Calculated properties

Within r²SCAN + spin-orbit coupling, CoFeMnSb (F-43m) is found to have an orbital moments (spins along a, Mn) of 0.016 μB, an orbital moments (spins along a, Fe) of -0.009 μB and an orbital moments (spins along a, Co) of 0.031 μB.
Co2Fe6NiY3 (R-3m) was studied in r²SCAN + spin-orbit coupling, where its orbital moments (spins along c, Co) equals 0.096 μB, its orbital moments (spins along c, Ni) equals 0.051 μB, its orbital moments (spins along a, Co) equals 0.067 μB and its orbital moments (spins along a, Ni) equals 0.055 μB.
Mn3RhP2 (Pmc21) was studied in r²SCAN + spin-orbit coupling, where its orbital moments (spins along a, Rh) equals 0.011 μB.
Ge2LaTaV (I-4m2) was studied in r²SCAN + spin-orbit coupling, where its orbital moments (spins along [110], V) equals -0.056 μB, its orbital moments (spins along [1 −1 0], Ta) equals 0.018 μB and its orbital moments (spins along [1 −1 0], V) equals -0.058 μB.
MnCoNiIn (F-43m) was studied in r²SCAN + spin-orbit coupling, where its orbital moments (spins along a, Mn) equals 0.012 μB, its orbital moments (spins along a, Co) equals 0.046 μB and its orbital moments (spins along a, Ni) equals 0.022 μB.
CoNiRuW (Pmmm) was studied in r²SCAN + spin-orbit coupling, where its orbital moments (spins along c, W) equals -0.006 μB, its orbital moments (spins along c, Co) equals 0.067 μB and its orbital moments (spins along b, Co) equals 0.092 μB.
F4In2V (I4/mmm) was studied in r²SCAN + spin-orbit coupling, where its orbital moments (spins along c, V) equals -0.024 μB and its orbital moments (spins along [1 −1 0], V) equals -0.024 μB.
GeNi2V (P4/mmm) was studied in r²SCAN + spin-orbit coupling, where its orbital moments (spins along c, Ni) equals 0.036 μB and its orbital moments (spins along a, Ni) equals 0.024 μB.
Ni8Pt2Ru (P-1) was studied in r²SCAN + spin-orbit coupling, where its orbital moments (spins along [−0.71 1 0.08], Ru) equals 0.032 μB, its orbital moments (spins along [−0.71 1 0.08], Pt) equals 0.100 μB, its orbital moments (spins along [1 0.78 0.33], Ru) equals 0.033 μB and its orbital moments (spins along [1 0.78 0.33], Pt) equals 0.098 μB.
Within r²SCAN + spin-orbit coupling, Ir3Mn2Rh3 (Pmmm) is found to have an orbital moments (spins along b, Mn) of 0.053 μB.
Co4NbRu (F-43m) was studied in r²SCAN + spin-orbit coupling, where its orbital moments (spins along a, Nb) equals -0.010 μB, its orbital moments (spins along a, Co) equals 0.065 μB and its orbital moments (spins along a, Ru) equals 0.029 μB.
Within r²SCAN + spin-orbit coupling, Sc2Co3Si (P63/mmc) is found to have an orbital moments (spins along c, Co) of 0.059 μB, an orbital moments (spins along a, Sc) of -0.002 μB and an orbital moments (spins along a, Co) of 0.060 μB.
Within r²SCAN + spin-orbit coupling, Cu4MgMn (F-43m) is found to have an orbital moments (spins along a, Mn) of 0.003 μB and an orbital moments (spins along a, Cu) of 0.003 μB.
Within r²SCAN + spin-orbit coupling, V2Ni9Al (P4/mmm) is found to have an orbital moments (spins along c, V) of -0.010 μB and an orbital moments (spins along a, V) of -0.005 μB.
FeMo4Ta5 (P4/mmm) was studied in r²SCAN + spin-orbit coupling, where its orbital moments (spins along c, Fe) equals 0.077 μB and its orbital moments (spins along a, Fe) equals 0.070 μB.
Within r²SCAN + spin-orbit coupling, AlMnRu2 (Fm-3m) is found to have an orbital moments (spins along [1 −1 0], Ru) of 0.006 μB.
C2CsMnO6 (P-1) was studied in r²SCAN + spin-orbit coupling, where its orbital moments (spins along [0.79 1 0.42], Mn) equals -0.025 μB.
ZrCrMn (Imma) was studied in r²SCAN + spin-orbit coupling, where its orbital moments (spins along a, Zr) equals 0.004 μB, its orbital moments (spins along a, Cr) equals -0.029 μB and its orbital moments (spins along b, Cr) equals -0.023 μB.
Within r²SCAN + spin-orbit coupling, GeMn3N (I4/mcm) is found to have an orbital moments (spins along c, N) of -0.003 μB and an orbital moments (spins along a, N) of 0.000 μB.
ScTa2Fe9 (R-3m) was studied in r²SCAN + spin-orbit coupling, where its orbital moments (spins along c, Sc) equals -0.002 μB, its orbital moments (spins along c, Ta) equals -0.042 μB and its orbital moments (spins along a, Sc) equals -0.003 μB.